Co2FeSi (space group Fm-3m); vdW-DF-cx; unit cell volume (Z = 4) 172.5 Å³
MgCu3 (space group R3m); r2SCAN meta-GGA; unit cell volume (hexagonal axes, Z = 9) 487.4 Å³
FrCaP (space group P4/nmm); r²SCAN+rVV10; unit cell volume 210.5 Å³; number of atoms in the cell 6; volume per atom 35.09 Å³
GeBi2Se2Te2 (space group R3m); vdW-DF-C09; unit cell volume (hexagonal axes, 21 atoms) 625.3 Å³; volume per atom 29.78 Å³
SrCaCl4 (space group Cmmm); DFT-LDA; unit cell volume 346.0 Å³; number of formula units Z 2
NbTi2O6 (space group C222); DFT (PBEsol); unit cell volume (18 atoms) 377.3 Å³
In3GaAs3Sb (space group Pm); DFT-LDA; unit cell volume 221.8 Å³; number of atoms in the cell 8
BaCu2SiSe2Te2 (space group C2); vdW-DF3-opt2; unit cell volume 428.5 Å³; number of atoms in the cell 16; volume per atom 26.78 Å³
LaZn2In4 (space group Cmmm); DFT (PBEsol); unit cell volume (14 atoms) 320.5 Å³
NiPt3 (space group R-3m); r2SCAN meta-GGA (remark: doubtful); unit cell volume (hexagonal axes) 172.2 Å³; number of atoms in the cell 12
SrLaNbVO6 (space group P21); r2SCAN meta-GGA; unit cell volume 251.0 Å³; number of atoms in the cell 20; volume per atom 12.55 Å³
SnVS3Se (space group P3m1); HSE06+D3(BJ); unit cell volume (6 atoms) 116.5 Å³; volume per atom 19.42 Å³
NbMoSe4 (space group Pmma); rVV10; unit cell volume 264.6 Å³; number of formula units Z 2; volume per atom 22.05 Å³
CsCl-type RuGa; r2SCAN meta-GGA; unit cell volume 27.02 Å³; number of atoms in the cell 2; volume per atom 13.51 Å³
HfCu4Zn (space group F-43m); r2SCAN meta-GGA; unit cell volume 320.6 Å³; number of formula units Z 4; volume per atom 13.36 Å³
Cu4TiS4 (space group I-42m); r2SCAN meta-GGA; unit cell volume (18 atoms) 309.2 Å³; volume per atom 17.18 Å³